DFT results

r²SCAN with spin–orbit coupling run on AlSiTe3 (P-31m) (remark: The undoped crystal's own electrons and holes change the coefficient by 10 μV/K or more up to 10¹⁸ per cm³ at 900 K, and the second set's often at heavier doping and lower temperature too. Those values hang on the gap, and on giving electrons and holes the same relaxation time. r2SCAN usually makes a gap too narrow. HSE06 gives these bands a gap of 1.47 eV) finished: undoped Seebeck coefficient with scattering by density of states (900 K) = -267 μV/K
r²SCAN run on Sc3Cu2Al7 (R-3m) (remark: metallic, and in good metals electrons carry most of the heat) finished: bulk over shear modulus = 1.35, longitudinal sound speed = 7.39 km/s, transverse sound speed = 4.52 km/s, mean sound speed = 4.99 km/s, Debye temperature = 580 K, minimum lattice thermal conductivity = 1.4 W/(m K)
r²SCAN+rVV10 run on Fddd TiSi2(111) on top of Pm-3n V3Sn(100) finished: work of separation = 3.58 J/m², shortest distance across = 2.31 Å, contact potential = 0.99 eV
GGA-PBEsol run on CrNi6Sn (P4/mmm), +1% uniaxial strain along [001] finished: lattice constant a = 3.578 Å, lattice constant c = 7.226 Å, density = 9.388 g/cm³, mean distance to the nearest neighbour = 2.473 Å, shortest distance from Ni to its first shell of neighbours = 2.454 Å, longest distance from Ni to its first shell of neighbours = 2.634 Å
r²SCAN run on Hf3C2N (C2/m) finished: density of states within about 0.4 eV of the Fermi level = 0.153 states/eV per atom
r²SCAN run on BaPd2Ag (R-3m) finished: interband ε2 (3 eV) = 8.5, interband ε2 (5 eV) = 4.4
r²SCAN run on AlMgF5 (Immm) finished: elastic constant (C44) = 17.3 GPa, elastic constant (C55) = 43.8 GPa, elastic constant (C66) = 35.9 GPa
GGA-PBEsol run on In2TiZr3C2 (P3m1) finished: density of states within about 0.2 eV of the Fermi level = 0.291 states/eV per atom, shear modulus (Hill average) = 91.01 GPa, Young's modulus (Hill average) = 221.3 GPa, elastic constant C11 = 269.4 GPa, elastic constant C12 = 67.95 GPa, elastic constant C13 = 64.53 GPa
MACE-MPA-0 (machine-learned potential) run on FeCo3Ga4 (P4/mmm) finished: lowest optical phonon at the zone centre (negative if imaginary) = 90.20 cm⁻¹
r²SCAN run on Y4Fe2InGe4 (C2/m) finished: elastic constant (C44) = 80.5 GPa, elastic constant (C55) = 47.1 GPa, elastic constant (C66) = 67.1 GPa, elastic constant (C15) = -15.1 GPa, elastic constant (C25) = 6.7 GPa, elastic constant (C35) = 6.4 GPa
r²SCAN run on BeAlBO4 (Pnma) finished: density = 3.62 g/cm³, energy above competing phases = 92 meV/atom, cohesive energy = 6.42 eV/atom
r²SCAN+U run on MnRb2O3 (Cmcm) finished: mean spins with what they induce (Mn) = 3 μB
r²SCAN run on Nd3Au3As4 (I-43d), (310) surface (remark: perhaps lowered by a distortion) finished: surface energy = 0.9 J/m2
r²SCAN+rVV10 with HSE06 band edges run on R-3m Bi2Te2S(0001)/R-3m MgAl2Se4(0001) interface finished: valence offset (film less substrate) = 0.00 eV
r²SCAN+rVV10 run on C4H5N3O2 (P21/c) finished: formation energy = -0.3 eV/atom
r²SCAN run on ordered Hf0.2Zr0.8Co (P4/mmm) finished: volume = 16 Å³/atom